r2SCAN and r2SCAN+rVV10 gives CdZnTeSe (I212121) a na of 2.685, an index of refraction for b-polarized light of 2.694 and a nc of 2.665.
r2SCAN+rVV10 with HSE06 band edges predicts that the Sb_i defect in monoclinic GeSb4S7 (#11) (in the growth regime where the defect forms most readily) (remark: further charges may be stable) has a formation energy in the +2 charge state with the Fermi level at the valence band maximum of 0.00 eV, a formation energy in the +1 charge state with the Fermi level at the valence band maximum of 0.91 eV, a formation energy in the 0 charge state with the Fermi level at the valence band maximum of 2.02 eV, a formation energy in the -1 charge state with the Fermi level at the valence band maximum of 3.06 eV and a formation energy in the -2 charge state with the Fermi level at the valence band maximum of 4.55 eV.
r2SCAN with HSE06 band edges gives the Ta_i defect in monoclinic Ca2Ta2O7 (#12) a no. of unpaired electrons for defect charge +5 of 0.00, a no. of unpaired electrons for defect charge +4 of 1, a no. of unpaired electrons for defect charge +3 of 0.00, a no. of unpaired electrons for defect charge +2 of 1, a no. of unpaired electrons for defect charge +1 of 0.00 and a no. of unpaired electrons for defect charge 0 of 1.
DFT-HSE06 gives RaMn2F6 (P-31m) a computed lowest direct bandgap of 4.51 eV and a computed band gap with SOC of 4.33 eV.
DFT-r2SCAN predicts that monoclinic Pd6AgBi2 (#12) has a computed bandgap energy of 0.00 eV.
GW (G0W0 from r2SCAN) predicts that zinc-blende BAs has a computed bandgap energy of 2.07 eV. As measured, it has a band gap of 1.81 eV (cubic).
r2SCAN+U gives orthorhombic Fe2OCl2 (#70) an energy above the convex hull of 15 meV per atom and a crystal density of 3.88 g/cm³.
r2SCAN+rVV10 gives orthorhombic CsBaAs (#62) an As 4p orbital occupancy per atom of 4.9 and a centre of gravity of the occupied As 4p states with respect to the top of the valence band of -0.61 eV.
r2SCAN+rVV10 gives Pmmn RuB2(001) on I4/mmm Ba2PbO4(110) (remark: this method failed a lab check: work of separation) a work of separation of 2.29 J m⁻².
DFT-r2SCAN gives monoclinic Ga7BN8 (#8) (remark: signs depend on the cell's orientation) a piezoelectric strain constant d31 of -0.1 pC/N, a piezoelectric strain constant d32 of 1.5 pC/N, a piezoelectric strain constant d33 of -1.4 pC/N and a piezoelectric strain constant d35 of 1.0 pC/N.
Boltzmann equation in r2SCAN+rVV10 predicts that monoclinic Ra5CrN5 (#12) has a relative coherence contribution to the lattice thermal conductivity at 300 K (BTE, r2SCAN) of 6.09 %, a max/min LTC anisotropy at 300 K (DFT-r2SCAN + BTE) of 2.53, a lattice thermal conductivity along the least conductive direction at 300 K (BTE, r2SCAN) of 1.10 W m⁻¹ K⁻¹, a r2SCAN BTE mode-averaged phonon linewidth normalized by frequency at 300 K of 2.53 % and a mean phonon thermal conductivity κph at 300 K calculated using r2SCAN with van der Waals corrections of 2.13 W m⁻¹ K⁻¹.
DFT-r2SCAN gives LaCuSi2 (Cmcm) a reflectivity for light of wavelength 450 nm of 48 %, a reflectivity for light of wavelength 550 nm of 54 %, a reflectivity for light of wavelength 633 nm of 57 % and a reflectivity for light of wavelength 650 nm of 57 %.
DFT-r2SCAN gives tetragonal CoCuSn2 (#119) (remark: doubtful) a frequency of the lowest Γ-point optical mode (negative values denote imaginary frequencies) of 38.13 cm^-1.
DFT-r2SCAN gives trigonal MgRuIrO6 (#163) a Bader partial charge averaged over Mg sites of 1.76 e, a Bader partial charge averaged over Ru sites of 2.12 e, a Bader partial charge averaged over Ir sites of 2.04 e and a Bader partial charge averaged over O sites of -0.99 e.
r2SCAN+rVV10 predicts that triclinic Ru3(CO)6Cl6·8H2O (#2) has an electron density-of-states effective mass of 11 m0, a 300 K effective density of conduction-band states NC of 8.6e+20 cm⁻³, a spacing of the two lowest CBs of 0.00 eV, a hole DOS mass mdh of 18 m0, a Nv at 300 K of 1.9e+21 cm⁻³ and a valence-band separation Ev1 − Ev2 of 0.16 eV.
r2SCAN+U predicts that monoclinic PuZrF7 (#4) has an E_VBM − E_VBM(opposite spin) of 4.11 eV and a conduction band edge splitting ΔEc between spin channels of 1.10 eV.
r2SCAN+rVV10 with HSE06 band edges gives the V_Hg defect in orthorhombic HgCd2S3 (#36) (remark: further charges may be stable) a no-phonon line energy for electron trapping by the defect in charge state +2 of 0.83 eV and a reorganisation energy λ for electron capture by a centre of charge +2 of 1.07 eV.
DFT-r2SCAN gives tetragonal BeSnN2 (#122) an electric field gradient Vzz at Be of -0.118 ×10²¹ V/m², a Be-site field-gradient asymmetry parameter of 0.00, a magnitude of e²qQ/h at the Be site of 0.151 MHz, a highest Be NQR frequency of 0.076 MHz, an electric field gradient Vzz at Sn of 2.07 ×10²¹ V/m² and a Sn-site field-gradient asymmetry parameter of 0.00.
r2SCAN+rVV10 and r2SCAN predicts that wurtzite-stannite Ag2HgSnS4 has a mean optical dielectric constant of 8.00.
r2SCAN+rVV10 gives trigonal Ni(BrO4)2·6H2O (#147) an energy separation to the next valence band of the same spin of 0.00 eV and an absolute energy difference between the majority- and minority-spin VBMs of 0.13 eV.
r2SCAN+rVV10 gives C12H24CoN18O10 (P-1) an electron density-of-states effective mass of 8.4 m0, a 300 K effective density of conduction-band states NC of 6.1e+20 cm⁻³, an energy offset of the next same-spin conduction band of 0.10 eV, an energy of the opposite-spin conduction band minimum above the CBM of 0.14 eV, a hole DOS mass mdh of 15 m0 and a Nv at 300 K of 1.5e+21 cm⁻³.
HSE06 + SOC gives holes in monoclinic Ag3In(AsO4)2 (#12) a Seebeck coefficient at 300 K and a carrier concentration of 1e+18 cm⁻³ of 709 μV K⁻¹, a Seebeck coefficient at 300 K and a carrier concentration of 1e+19 cm⁻³ of 511 μV K⁻¹, a Seebeck coefficient at 300 K and a carrier concentration of 1e+20 cm⁻³ of 314 μV K⁻¹ and a Seebeck coefficient at 300 K and a carrier concentration of 1e+21 cm⁻³ of 133 μV K⁻¹.
r2SCAN + SOC gives electrons in the conduction band of anatase-type TaON a Seebeck coefficient at 600 K and a carrier concentration of 1e+18 cm⁻³ of -515 μV K⁻¹, a Seebeck coefficient at 600 K and a carrier concentration of 1e+19 cm⁻³ of -318 μV K⁻¹ and a Seebeck coefficient at 600 K and a carrier concentration of 1e+20 cm⁻³ of -139 μV K⁻¹.
r2SCAN+rVV10 gives triclinic C9H11BBrF4FeO2Sb (#2) an O 2p orbital occupancy per atom of 4.4, a centre of gravity of the occupied O 2p states with respect to the top of the valence band of -5.56 eV, a Br 4p orbital occupancy per atom of 5.4, a centre of gravity of the occupied Br 4p states with respect to the top of the valence band of -1.18 eV, a F 2p orbital occupancy per atom of 5.6 and a centre of gravity of the occupied F 2p states with respect to the top of the valence band of -3.87 eV.